r2SCAN with the coupling to phonons run on β-Ta (space group P42/mnm) finished: Sommerfeld coefficient γ in r2SCAN = 3.53 mJ/(mol K²); vs experiment: Ta (Im-3m): Sommerfeld coefficient = 6.2 mJ/(mol K²)